[vdW-DF-cx] pyrite-type nickel disulphide: ΔE_f = -0.37 eV per atom [experiment: formation enthalpy = -34 kcal/mol (298 K)]
[r²SCAN] Ba1 Pd2 Sr1 Tl4 [Amm2, No. 38]: ΔE_f = -0.50 eV per atom
[r2SCAN+rVV10] Cl6 K1 Sb1 Tl2 [R3, No. 146]: ΔE_f = -1.36 eV per atom
[TM] Ba1 Bi1 P1 Sr2 [P4/mmm, No. 123]: ΔE_f = -0.90 eV per atom
[GGA-PBEsol] Na2CaMgAs2 [P-4m2]: ΔE_f = -0.67 eV per atom
[r²SCAN] C1 Ge1 Sc2 [P63/mmc, No. 194]: ΔE_f = -0.80 eV per atom
[r2SCAN+rVV10] Cd8 Hg3 Ru1 Se4 Te8 [Cm, No. 8]: ΔE_f = -0.34 eV per atom
[r2SCAN+rVV10] Mg2(NO3)(OH)3 [P21]: ΔE_f = -1.58 eV per atom
[r2SCAN+U] CeBiFe2O6 [Pc]: ΔE_f = -2.17 eV per atom
[r²SCAN] Ge1 Li1 Zr1 [P4/nmm, No. 129]: ΔE_f = -0.67 eV per atom
[r²SCAN] Cd2 Hg1 Mg1 Se4 [Pmm2, No. 25]: ΔE_f = -0.81 eV per atom
[r²SCAN] Cs1 Eu1 O3 Zn1 [Cmcm, No. 63]: ΔE_f = -2.17 eV per atom
[r²SCAN] Ni2 O12 Th7 [Cmmm, No. 65]: ΔE_f = -3.58 eV per atom
[r²SCAN] Au3 N1 Sr6 [P21/c, No. 14]: ΔE_f = -0.67 eV per atom
[DFT-LDA] Ag1 Hf2 Hg1 Ni8 [Pmn21, No. 31], 2/2 SL (remark: doubtful: it includes the strain energy of another functional's geometry): ΔE_f = -0.40 eV per atom
[PET-OMat-S (machine-learned potential)] Ni7 Si1 [P-6m2, No. 187]: ΔE_f = -0.18 eV per atom
[GGA-PBEsol] CdZn2S2Te [Imm2]: ΔE_f = -0.59 eV per atom
[r²SCAN] Cd1 F6 Tl2 Zn1 [P4/mmm, No. 123]: ΔE_f = -2.30 eV per atom
[r2SCAN+rVV10] I6 In2 Pu1 Tl1 [R3, No. 146]: ΔE_f = -0.86 eV per atom
[MACE-MPA-0 (machine-learned potential)] ordered GeS0.5Te0.5 [Pmc21, No. 26] (remark: doubtful: it relaxed to a cell whose proportions differ from the given one's by over 8%): ΔE_f = -0.10 eV per atom
[PBEsol+D3(BJ)] Ag1 As2 Ga3 Se2 [P-4m2, No. 115] (remark: doubtful: it includes the strain energy of another functional's geometry): ΔE_f = -0.27 eV per atom
[GGA-PBEsol] Co1 Ga1 Ge1 Ru1 [F-43m, No. 216]: ΔE_f = -0.25 eV per atom
[HSE] K2LaReN4 [I-4] (remark: doubtful: it relaxed to a cell whose proportions differ from the given one's by over 8%): ΔE_f = -0.58 eV per atom
[r2SCAN+U] Cu3 Mn1 O6 [P21/c, No. 14]: ΔE_f = -0.97 eV per atom
[r²SCAN] Ge2 Hf2 Pt1 [C2/m, No. 12]: ΔE_f = -0.81 eV per atom
[SG4] Ba1 Cu1 Se3 Y1 [Cmcm, No. 63]: ΔE_f = -1.60 eV per atom
[DFT-LDA] Ag2 Pd1 Sn1 [P-6m2, No. 187] (remark: doubtful: it includes the strain energy of another functional's geometry): ΔE_f = 0.13 eV per atom
[r²SCAN] Ag2 Al6 Ca3 In1 [R-3m, No. 166]: ΔE_f = -0.34 eV per atom
[r²SCAN] Ni2PdAsTe [P21/m]: ΔE_f = -0.28 eV per atom
[r²SCAN] MoWIr4Si2 [P4/mmm]: ΔE_f = -0.43 eV per atom
[SCAN] 3R-WS2 [R3m] (remark: doubtful: it includes the strain energy of another functional's geometry): ΔE_f = -0.85 eV per atom [experiment: WS2 (hexagonal, P63/mmc): formation enthalpy = -259.4 kJ/mol (298 K)]
[r2SCAN+rVV10] Al1 O3 V1 [P63/mmc, No. 194] (remark: doubtful: it includes the strain energy of another functional's geometry): ΔE_f = -3.02 eV per atom